| Formula | Space group | Method | Bulk modulus [GPa] |
|---|---|---|---|
| TlCdN3O6 | #146 | r2SCAN | 37 |
| barium zinc germanide (BaZnGe3) | #107 | r2SCAN | 58 |
| zirconium rhodium phosphide (ZrRhP) | #62 | r2SCAN | 210 |
| yttrium scandium indium nitride (YSc2InN) | #123 | MACE-MPA-0 (machine-learned potential) | 88 |
| Rh2Ga9 | P21/c | r2SCAN | 99 |
| Rb5Hg3F12 | P-62m | r2SCAN | 33 |
| HgSnSeTe | #26 | optB88-vdW | 26 |
| strontium vanadium oxide (SrV6O11) | #11 | r²SCAN+U | 195 |
| HgAg2SiS3Te | #8 | PBEsol | 49 |
| yttrium bismuth sulfide (Y2BiS) | #166 | r²SCAN+rVV10 | 76 |
| CuSe3Br | #53 | rev-vdW-DF2 | 23 |
| titanium molybdenum nitride (TiMoN2) | #194 | PBEsol | 332 |